DFT results

According to SevenNet-0 (machine-learned potential), ordered Zr0.5Ti0.5O2 [P-3m1] has a unit-cell volume (24 atoms) of 674.3 Å³.
At the DFT (LDA) level, ScPt2 [Fd-3m] shows a volume of the conventional unit cell (Z = 8) of 399.7 Å³.